DFT results

Within DFT-r2SCAN, rhombohedral Li₂Mg₄Ni₉P₃ (space group No. 166) is found to have a unit cell volume (hexagonal axes, 54 atoms) of 663.1 Å³. cubic perovskite CaSnO3 (space group Pm-3m) was studied in revTPSS, where its unit cell volume (Z = 1) equals 66.78 Å³. Within r2SCAN+rVV10, monoclinic lanthanum tantalate (LaTaO₄) (space group No. 15) is found to have a volume of the conventional unit cell (Z = 4) of 328.0 Å³. Within SevenNet-0 (machine-learned potential), orthorhombic strontium zinc oxide (SrZnO₂) (space group No. 63) is found to have a volume of the unit cell (16 atoms) of 229.2 Å³ and a volume per atom of 14.33 Å³.